Calculated properties

MnTa2V3 in R-3m; DFT-HSE06; conventional cell volume (hexagonal axes) 257.2 Å³; number of atoms in the cell 18
Au2SbSn in Fd-3m; DFT-PBEsol; conventional cell volume (64 atoms) 1443 Å³; volume per atom 22.54 Å³
Mg2Si5C5O4 in P3m1; r2SCAN+rVV10; conventional cell volume (16 atoms) 157.1 Å³; volume per atom 9.820 Å³
Ca4ZnO5 in R-3m; DFT-PBEsol; conventional cell volume (hexagonal axes, 30 atoms) 381.9 Å³